Calculated properties

formula	symmetry	functional	result
Mg2Pt5GaB2	P4/mbm	DFT-r2SCAN	N(EF) with SOC 0.34 per eV per atom
Ta3V2Ga3	P63/mcm	DFT-r2SCAN	N(EF) with SOC 0.46 per eV per atom
CrCoPt6	P4/mmm	DFT-r2SCAN	N(EF) with SOC 1.18 per eV per atom; cohesive energy with SOC 5.09 eV per atom
PdIrVS4	Imma	DFT-r2SCAN	N(EF) with SOC 0.53 per eV per atom